- C14 NdOs₂: r2SCAN meta-GGA absorptive part of the interband relative permittivity at 0.5 eV 66, absorptive part of the interband relative permittivity at 0.75 eV 67, absorptive part of the interband relative permittivity at 1 eV 52, absorptive part of the interband relative permittivity at 1.25 eV 42, absorptive part of the interband relative permittivity at 1.5 eV 40, absorptive part of the interband relative permittivity at 2 eV 34